First-principles data

Within N12, Al₂B₄N₅Sb in R3 is found to have a unit cell volume (hexagonal axes) of 342.6 Å³, a number of atoms in the cell of 36 and a volume per atom of 9.516 Å³.
Within optB86b-vdW, geversite (PtSb₂) is found to have a unit cell volume (12 atoms) of 276.8 Å³.
Within r2SCAN+U, Li₇Ti₅O₁₂ in P1 is found to have a unit-cell volume (Z = 1) of 218.6 Å³.
Ba₅Ti₄VO₁₅ in Cmmm was studied in PBE+U, where its volume of the conventional unit cell equals 647.5 Å³ and its number of atoms in the cell equals 50.